Simulation summary

Within PBE, In₃Al₂BN₆ (P31m) (remark: doubtful: the cell and its end members may not have kept one structure) is found to have an energy of mixing ΔE_mix (reference states: InAlN₂ and InBN₂, both in space group P3m1) of -3.680 meV per atom.